Calculated properties

Q: What does r²SCAN with HSE06 band edges give for As substituting for Si (As_{Si}) in osmium silicide (Os2Si3) (space group Pbcn, #60) (defect on 8d at 0.13, 0.4, 0.4, under the growth conditions where it forms most easily)?
A: The formation energy (charge +1, Fermi level at VBM) is -0.16 eV and the formation energy (charge 0, Fermi level at VBM) is 1.26 eV.

Q: What does r2SCAN give for NaBaIrF6 (space group P312)?
A: The distance to the convex hull is 51 meV atom⁻¹, the E_coh per atom is 4.50 eV per atom, the calculated density is 5.10 g/cc and the formation enthalpy with spin-orbit coupling is -2.790 eV per atom.

Q: What does HISS give for NbTi2SiC4 (space group P3m1, #156)?
A: The minimum optical phonon frequency ω_min at the Γ point (imaginary modes negative) is 103.3 1/cm.

Task: estimate the r2SCAN result for La2O2(CO3) (space group C2/c, #15) (calculated at 300 K).
Answer: frequency at which the normalised accumulated lattice thermal conductivity reaches 50% 45 1/cm

Task: estimate the HSE06 result for silver mercury fluoride (AgHgF4) (space group I4/mcm, #140).
Answer: calculated direct band gap 2.98 eV and calculated band-gap energy (incl. SOC) 2.90 eV

Q: What does r²SCAN + SOC give for CsBaHgF6 (space group Imma)?
A: The μ_orb of Hg (spins ∥ a) is 0.067 μ_B and the Hg orbital moment for magnetization along the c axis is 0.076 μ_B.

Task: estimate the r2SCAN result for Mg4Rh2Cu (space group R-3m).
Answer: N(EF) 0.33 per eV per atom

Task: estimate the HSE06 + SOC result for cesium tin arsenide (Cs2SnAs2) (space group Ibam, #72).
Answer: Seebeck coefficient α at 900 K without doping -452 uV/K

Task: estimate the r²SCAN+U result for MnV(PO4)2 (space group P1, #1).
Answer: shear modulus G 53.2 GPa, modulus of elasticity 141 GPa, Poisson's ratio (μ) 0.33, calculated density 3.36 g/cc, inverse volume compressibility 136 GPa and AU 0.37

Q: What does r²SCAN+rVV10 give for cesium silver bromide (CsAgBr2) (space group Cmcm, #63)?
A: The shear modulus G is 8.2 GPa, the modulus of elasticity is 22.0 GPa, the Poisson's ratio (μ) is 0.34, the calculated density is 5.04 g/cc, the inverse volume compressibility is 22.2 GPa and the AU is 0.51.

Q: What does PBEsol give for the Sc-Pt-Au-In compound Sc6PtAuIn4 (space group I4/mmm, #139)?
A: The K0 is 84 GPa.

Q: What does r2SCAN give for the 2p core orbital of zinc in Ba-Zn-Bi compound BaZnBi2 (space group I4/mmm, #139) (reference: zinc, in space group 194)?
A: The XPS binding energy referenced to EF is 1021.95 eV, the XPS binding energy shift is 0.15 eV, the core-level binding energy shift due to initial-state effects is -0.26 eV and the final-state contribution to the core-level shift is 0.41 eV.

Task: estimate the WC result for NaLiTeF6 (space group P312, #149) (remark: doubtful: the cell is unstable against strain in DFT).
Answer: G_VRH 14.82 GPa, Hill Young's modulus EH 39.00 GPa, second-order elastic constant C11 69.27 GPa, second-order elastic constant C12 31.90 GPa, second-order elastic constant C13 22.40 GPa and second-order elastic constant C33 41.25 GPa

Task: estimate the r2SCAN result for AgCu2PS4 (space group Pmn2_1, #31).
Answer: thermal pressure slope ∂Pth/∂T along a at 300 K 3.2 MPa/K, b-axis thermal pressure coefficient at 300 K 2.6 MPa/K and thermal pressure slope ∂Pth/∂T along c at 300 K 2.8 MPa/K

Task: estimate the r2SCAN result for palladium tin antimonide (Pd8Sn2Sb) (space group C2/m, #12).
Answer: imaginary part of the interband dielectric function at 0.5 eV 62, imaginary part of the interband dielectric function at 0.75 eV 38, imaginary part of the interband dielectric function at 1 eV 29, imaginary part of the interband dielectric function at 1.25 eV 19, imaginary part of the interband dielectric function at 1.5 eV 15 and imaginary part of the interband dielectric function at 2 eV 13

Task: estimate the r2SCAN result for strontium silver fluoride (Sr2AgF8) (space group Immm, #71) (remark: without LO-TO splitting).
Answer: top zone-centre optical mode 591 1/cm